| Crystal | Symmetry | Method | Strongest infrared line [cm-1] | Strongest infrared line's intensity [km/mol] | Total infrared intensity [km/mol] | Highest polar longitudinal frequency [cm-1] |
|---|---|---|---|---|---|---|
| BaCa5Te6 | C2/m | r2SCAN+rVV10 and r2SCAN | 152 | 706 | 2980 | 225 |